DFT results

Formula & Space group & Method & Result \\
\hline
AgLi8 & I4/mmm, no. 139 & PET-OMat-S (machine-learned potential) & cell volume V 332.3 Å³; number of formula units Z 2 \\
PtNi3O6 & P2_1/c, no. 14 & r²SCAN+U & unit cell volume 197.8 Å³; number of formula units Z 2 \\
InAg2PdCo & P3m1, no. 156 & mBEEF & volume of the unit cell (5 atoms) 91.23 Å³ \\
TaAlO4 & Cmc2_1, no. 36 & PBEsol & unit cell volume 284.6 Å³; number of atoms in the cell 24 \\
ZnC2PH6Cl & P21/c & r²SCAN+rVV10 & cell volume V 521.0 Å³; number of formula units Z 4 \\
CuKO & I4/mmm, no. 139 & r2SCAN & unit cell volume (Z = 8) 469.2 Å³ \\
SnMn3Ge2 & P6/mmm, no. 191 & r2SCAN & unit cell volume (6 atoms) 102.5 Å³ \\
Al4Pt3IrY2 & P-4m2, no. 115 & r2SCAN & unit-cell volume 180.9 Å³; number of formula units Z 1 \\